Computed values

| Crystal | Theory | Remark | Density ρ of the insulating film [g/cm3] | High-frequency dielectric constant of the insulator |
|---|---|---|---|---|
| a-Si0.6La0.4O1.1N0.47/4H-SiC interface | r2SCAN | a learned potential made the glass | 4.36 | 3.59 |
| amorphous Nd2Si2O7 on GaN | r2SCAN | a learned potential made the glass | 4.816 | 3.173 |
| a-GeSiO4/GaN interface | r2SCAN | a learned potential made the glass | 3.00 | 2.36 |